Simulation summary

| Crystal | Space group | Case | Functional | Average Te 3d5/2 binding energy (core-hole method) [eV] | ΔE$_{B}$ of Te 3d5/2 (max − min over sites) [eV] |
|---|---|---|---|---|---|
| Al$_{2}$Pb$_{5}$Te$_{8}$ | P$\bar{3}$m1 | element: Te | r2SCAN, with a core hole | 572.50 | 1.45 |